rev-vdW-DF2 gives BaMnGe [P4/nmm, No. 129] (remark: doubtful: this method may have relaxed the cell to another structure than the given one; other calculations of this phase find no net moment) a net magnetic moment of 2.20 μB/formula unit.